First-principles data

SrYF₅ (space group C2/c, No. 15), O substitutional on F (OF), Wyckoff position 4e at (0, 0.88, 0.25) / r²SCAN with HSE06 band edges / emission width at 300 K (electron capture at charge 0): 0.83 eV